DFT (r2SCAN) gives tetragonal Ga2Ag6La (P4/mmm) a 450 nm reflectance of 64 %, a 550 nm reflectance of 66 %, a 633 nm reflectance of 69 % and a 650 nm reflectance of 70 %.
r²SCAN+rVV10 gives tetragonal NbSrP (P4/nmm) a 450 nm reflectance of 40 %, a 550 nm reflectance of 39 %, a 633 nm reflectance of 37 % and a 650 nm reflectance of 37 %.
r²SCAN+rVV10 predicts that tetragonal Bi3AgPt4Ba2 (P-4m2) has a 450 nm reflectance of 43 %, a 550 nm reflectance of 53 %, a 633 nm reflectance of 51 % and a 650 nm reflectance of 51 %.
DFT (r2SCAN) gives rhombohedral Ga3Y (R-3m) a 450 nm reflectance of 66 %, a 550 nm reflectance of 68 %, a 633 nm reflectance of 69 % and a 650 nm reflectance of 69 %.